DFT results

formula & space group & system & method & remark & result & measured \\
\hline
NaHClBr & Cm, No. 8 & - & DFT (r2SCAN) & - & lowest ω_opt(Γ) (< 0 if imaginary) 72.30 1/cm; average ε_∞ 2.439; mean long-wavelength refractive index 1.562 & - \\
ZnZr3N & Pmmm, No. 47 & - & DFT-PBEsol & - & lowest ω_opt(Γ) (< 0 if imaginary) 99.40 1/cm & - \\
KCl2 & I4/mmm, No. 139 & - & WC & - & lowest ω_opt(Γ) (< 0 if imaginary) 34.16 1/cm & - \\
CaAgCuSi2 & I-4m2, No. 119 & at 4.5 GPa & hybrid DFT (HSE06) & - & lowest ω_opt(Γ) (< 0 if imaginary) 116.6 1/cm & - \\
BaMgSe2 & P63/mmc & - & DFT (r2SCAN) & - & lowest ω_opt(Γ) (< 0 if imaginary) 47.50 1/cm & - \\
NaO2Cl & C2/c & +0.5% uniaxial strain along [001] & DFT (r2SCAN) & - & lowest ω_opt(Γ) (< 0 if imaginary) 78.46 1/cm; average ε_∞ 2.545; mean long-wavelength refractive index 1.595 & - \\
Ag2HgGeTe4 & I-42m, No. 121 & +0.5% biaxial strain in the (100) plane & DFT (r2SCAN) & - & lowest ω_opt(Γ) (< 0 if imaginary) 21.55 1/cm & - \\
Zr3Sb & Pmmn, No. 59 & - & PET-MAD-S 1.6 (machine-learned potential) & - & lowest ω_opt(Γ) (< 0 if imaginary) -35.43 1/cm & - \\
BeO & P42/mnm & - & AM05 & - & lowest ω_opt(Γ) (< 0 if imaginary) 182.6 1/cm; average ε_∞ 3.029; mean long-wavelength refractive index 1.740; optical anisotropy Δn (n_e − n_o) -0.015 & BeO (P63mc): size of the birefringence 0.014 (single crystal); BeO (alpha, P63mc): electronic permittivity 3 (300 K, approximate); BeO (bromellite (wurtzite type), P63mc): refractive index 1.719 (at 589 nm) \\
Si2CSn & Fmm2, No. 42 & -3% biaxial strain in the (010) plane & DFT (r2SCAN) & - & lowest ω_opt(Γ) (< 0 if imaginary) 149.3 1/cm & - \\
NbMoSi2 & Imm2, No. 44 & - & DFT-PBEsol & - & lowest ω_opt(Γ) (< 0 if imaginary) 164.3 1/cm; electron-phonon coupling constant λ 0.482; conduction-electron mean free path at 300 K 4.746 nm & - \\
In2GaAlP3Sb & Cm, No. 8 & +1% biaxial strain in the (001) plane & PET-OMAD-S (machine-learned potential) & - & lowest ω_opt(Γ) (< 0 if imaginary) 53.83 1/cm & - \\
WMoS3Se & P3m1, No. 156 & +2.4% uniaxial strain along [0001] & GFN1-xTB (tight binding) & doubtful: it relaxed to a cell whose proportions differ from the given one's by over 8% & lowest ω_opt(Γ) (< 0 if imaginary) 18.68 1/cm & - \\
SnGeSiO6 & P312 & -4.5% biaxial strain in the (0001) plane & hybrid DFT (HSE06) & - & lowest ω_opt(Γ) (< 0 if imaginary) 235.2 1/cm & - \\
BaCaIn2N2 & Imma, No. 74 & - & DFT-PBEsol & - & lowest ω_opt(Γ) (< 0 if imaginary) -87.60 1/cm & - \\
CV2 & P-3m1, No. 164 & -1.2% uniaxial strain along [11-20] & PET-MAD-S 1.6 (machine-learned potential) & - & lowest ω_opt(Γ) (< 0 if imaginary) 229.1 1/cm & - \\